Calculated properties

formula; symmetry; method; result
Ba3Sb2O6; P-1; r2SCAN; "per-axis rms displacement of Ba atoms from equilibrium at 298 K 0.117 Å; per-axis rms displacement of Sb atoms from equilibrium at 298 K 0.102 Å; per-axis rms displacement of O atoms from equilibrium at 298 K 0.153 Å"
K2Cu2GeS4; P2/c; r2SCAN; "per-axis rms displacement of K atoms from equilibrium at 298 K 0.154 Å; per-axis rms displacement of Cu atoms from equilibrium at 298 K 0.156 Å; per-axis rms displacement of Ge atoms from equilibrium at 298 K 0.101 Å; per-axis rms displacement of S atoms from equilibrium at 298 K 0.115 Å"
Nb3Se4; P63/m; r2SCAN; "per-axis rms displacement of Nb atoms from equilibrium at 298 K 0.070 Å; per-axis rms displacement of Se atoms from equilibrium at 298 K 0.075 Å"
zirconium silicon telluride; P4/nmm; r2SCAN+rVV10; "per-axis rms displacement of Zr atoms from equilibrium at 298 K 0.069 Å; per-axis rms displacement of Si atoms from equilibrium at 298 K 0.077 Å; per-axis rms displacement of Te atoms from equilibrium at 298 K 0.078 Å"
SnSi2O6; C2/c; r2SCAN; "per-axis rms displacement of Sn atoms from equilibrium at 298 K 0.061 Å; per-axis rms displacement of Si atoms from equilibrium at 298 K 0.065 Å; per-axis rms displacement of O atoms from equilibrium at 298 K 0.085 Å"
molybdenum trichloride; P-31c; r2SCAN+U+rVV10; "per-axis rms displacement of Mo atoms from equilibrium at 298 K 0.112 Å; per-axis rms displacement of Cl atoms from equilibrium at 298 K 0.132 Å"
Sr6GeO8; Fm-3m; r2SCAN; "per-axis rms displacement of Sr atoms from equilibrium at 298 K 0.081 Å; per-axis rms displacement of Ge atoms from equilibrium at 298 K 0.064 Å; per-axis rms displacement of O atoms from equilibrium at 298 K 0.083 Å"
Ca2GeS4; Pnma; r2SCAN+rVV10; "per-axis rms displacement of Ca atoms from equilibrium at 298 K 0.117 Å; per-axis rms displacement of Ge atoms from equilibrium at 298 K 0.098 Å; per-axis rms displacement of S atoms from equilibrium at 298 K 0.113 Å"
BaGe2F6; C2/c; r2SCAN; "per-axis rms displacement of Ba atoms from equilibrium at 298 K 0.119 Å; per-axis rms displacement of Ge atoms from equilibrium at 298 K 0.146 Å; per-axis rms displacement of F atoms from equilibrium at 298 K 0.169 Å"
MnZr2TaO8; C2/m; r2SCAN+U; "per-axis rms displacement of Mn atoms from equilibrium at 298 K 0.068 Å; per-axis rms displacement of Zr atoms from equilibrium at 298 K 0.070 Å; per-axis rms displacement of Ta atoms from equilibrium at 298 K 0.062 Å; per-axis rms displacement of O atoms from equilibrium at 298 K 0.080 Å"
La2ScRhO6; P21/c; r2SCAN; "per-axis rms displacement of La atoms from equilibrium at 298 K 0.074 Å; per-axis rms displacement of Sc atoms from equilibrium at 298 K 0.063 Å; per-axis rms displacement of Rh atoms from equilibrium at 298 K 0.052 Å; per-axis rms displacement of O atoms from equilibrium at 298 K 0.083 Å"
hexagonal holmium hydroxide; -; r2SCAN; "per-axis rms displacement of Ho atoms from equilibrium at 298 K 0.075 Å; per-axis rms displacement of O atoms from equilibrium at 298 K 0.094 Å; per-axis rms displacement of H atoms from equilibrium at 298 K 0.184 Å"